Calculated properties

MACE-MPA-0 (machine-learned potential) run on BaO2 in Fm-3m finished: conventional cell volume (12 atoms) = 239.6 Å³